Computed values

Task: estimate the r²SCAN result for InSiO₃ (P3̄1m) (at 600 K).
Answer: median free path (heat carriers) 120 nm, median speed (heat carriers) 3.7 km/s and median lifetime (heat carriers) 23 ps

Task: estimate the r²SCAN result for TaPd₃Au₄ (C2/m).
Answer: field gradient Vzz (Ta) 12.6 ×10²¹ V/m², quadrupole coupling size (Ta) 967 MHz and highest NQR line (Ta) 207 MHz

Q: What does r²SCAN+rVV10 give for NaSrPS₄ (P2₁/m)?
A: The nearest neighbours (P–S) is 2.03 Å, the nearest neighbours (Na–S) is 2.92 Å and the nearest neighbours (Sr–S) is 2.97 Å.

Q: What does r²SCAN give for NbVNi₄ (C2/m)?
A: The formation energy is -0.21 eV/atom.

Task: estimate the r²SCAN result for GeO2 (C2) (remark: signs depend on the cell's orientation).
Answer: piezoelectric stress coefficient (e14) -0.16 C/m², piezoelectric stress coefficient (e16) -0.07 C/m², piezoelectric stress coefficient (e21) 0.06 C/m², piezoelectric stress coefficient (e22) -0.15 C/m², piezoelectric stress coefficient (e23) 0.07 C/m² and piezoelectric stress coefficient (e25) 0.04 C/m²

Task: estimate the r²SCAN result for a (011̄2) slab of Sc₂Mg₇ (R3m).
Answer: surface energy 0.97 J/m2

Q: What does r²SCAN give for TiOsTe (F4̄3m)?
A: The density is 10.51 g/cm³, the mean distance to the nearest neighbour is 2.658 Å, the lattice constant a is 6.138 Å and the mean distance from the Os site to its 8 nearest neighbours is 2.658 Å.

Task: estimate the r²SCAN with HSE06 band edges result for Zr on Ga's site in zinc-blende GaAs (F-43m) (in the growth that favours it most).
Answer: formation energy with Fermi level at valence band top (charge +1) 1.59 eV, formation energy with Fermi level at valence band top (charge 0) 2.63 eV and formation energy with Fermi level at valence band top (charge -1) 4.37 eV